DFT results

| Compound | Symmetry | Functional | Result |
|---|---|---|---|
| antiperovskite Gd3AlC | - | PET-OMat-S (machine-learned potential) | volume of the unit cell 120.2 Å³; number of formula units Z 1 |
| BeNH | P4/nmm | vdW-DF-cx | volume of the conventional unit cell (6 atoms) 43.14 Å³; volume per atom 7.190 Å³ |
| W2CuSn | P3, no. 143 | r²SCAN | volume of the conventional unit cell (Z = 20) 1522 Å³; volume per atom 19.02 Å³ |
| Mg4AsPN6 | Cm, no. 8 | PET-OMAD-S (machine-learned potential) | conventional cell volume (24 atoms) 276.3 Å³ |
| Y2CF2 | P-3m1 | r²SCAN+D4 | conventional cell volume (Z = 1) 73.05 Å³ |
| Li2SiSeO6 | R3, no. 146 | DFT-LDA | unit-cell volume (hexagonal axes) 266.4 Å³; number of atoms in the cell 30 |
| Ca2CPNIBr | Pm, no. 6 | MACE-MPA-0 (machine-learned potential) | volume of the unit cell 376.7 Å³; number of atoms in the cell 14; volume per atom 26.91 Å³ |
| LaC2 | Fm-3m | GGA-PBEsol | cell volume V 204.8 Å³; number of atoms in the cell 12 |
| Na3GaO3 | P21/c, no. 14 | r²SCAN | cell volume (28 atoms) 362.0 Å³; volume per atom 12.93 Å³ |
| In5As2PSe3 | Pmm2, no. 25 | HSEsol | cell volume V 309.6 Å³; number of formula units Z 1 |
| Ba3ZrSn2O9 | P-3m1, no. 164 | MACE-MPA-0 (machine-learned potential) | cell volume (15 atoms) 223.5 Å³; volume per atom 14.90 Å³ |
| CoAl3 | Pm-3m, no. 221 | DFT-LDA | unit cell volume 51.61 Å³; number of atoms in the cell 4 |
| Mn4PdS8 | C2/m, no. 12 | r²SCAN | cell volume V (26 atoms) 464.6 Å³ |
| BaCo2F6 | Pmmn, no. 59 | r²SCAN | unit cell volume 263.0 Å³; number of atoms in the cell 18; volume per atom 14.61 Å³ |
| PbGeSSe | Pmn21, no. 31 | PET-OMAD-S (machine-learned potential) | unit cell volume 192.6 Å³; number of atoms in the cell 8; volume per atom 24.07 Å³ |
| Ca2Ge2Si | I41/amd, no. 141 | r²SCAN | cell volume V (40 atoms) 905.2 Å³ |
| ZrSnHf4O12 | I222, no. 23 | GGA-PBEsol | volume of the conventional unit cell (Z = 2) 881.6 Å³ |
| Y6ScAlN8 | C2/m, no. 12 | GGA-PBEsol | cell volume 422.2 Å³; number of formula units Z 2 |
| TeO2 | P3221, no. 154 | r²SCAN | unit cell volume 141.9 Å³; number of atoms in the cell 9 |
| Ta2NbN3 | P-6 | GGA-PBE | volume of the conventional unit cell (Z = 1) 69.35 Å³; volume per atom 11.56 Å³ |
| SrPtO3 | P63/mmc, no. 194 | vdW-DF3-opt1 | unit-cell volume (Z = 2) 138.4 Å³; volume per atom 13.84 Å³ |
| Sn3P4 | P-43m, no. 215 | OFR2 | unit cell volume (Z = 1) 172.8 Å³ |
| SbSeBr | Pnma, no. 62 | HSEsol | volume of the conventional unit cell (Z = 4) 344.9 Å³ |
| FeB | Cmcm, no. 63 | vdW-DF2 | unit cell volume (Z = 4) 67.14 Å³ |